Within SOGGA11, IrPTe (P2<sub>1</sub>3, #198) is found to have a C<sub>44</sub> of 91.36 GPa, a Poisson's ratio (Voigt–Reuss–Hill average) of 0.252, a v<sub>L</sub> (polycrystal) of 5.603 km s⁻¹, an aggregate shear-wave velocity V<sub>S</sub> of 3.227 km s⁻¹ and a Debye characteristic temperature from elastic data of 404.5 K.
Cs2TlP (Imm2) was studied in r2SCAN+rVV10, where its splitting of the top two valence bands equals 0.34 eV.